DFT results

According to r2SCAN meta-GGA, ordered Mg₀.₂₅Cd₀.₇₅CO₃ (#148) has a mean Bader charge (Mg) of 1.79 e, a mean Bader charge (Cd) of 1.44 e, a mean Bader charge (C) of 2.38 e and a mean Bader charge (O) of -1.30 e. At the r2SCAN meta-GGA level, Mn4Co2GeSi (P-4m2) shows a mean Bader charge (Mn) of 0.39 e, a mean Bader charge (Co) of -0.37 e, a mean Bader charge (Ge) of -0.47 e and a mean Bader charge (Si) of -0.35 e. At the r2SCAN meta-GGA level, petedunnite (CaZnSi₂O₆) shows a mean Bader charge (Ca) of 1.64 e, a mean Bader charge (Zn) of 1.43 e, a mean Bader charge (Si) of 3.32 e and a mean Bader charge (O) of -1.62 e. According to r2SCAN meta-GGA, TaVB₃ (#63) has a mean Bader charge (Ta) of 1.56 e, a mean Bader charge (V) of 1.11 e and a mean Bader charge (B) of -0.89 e.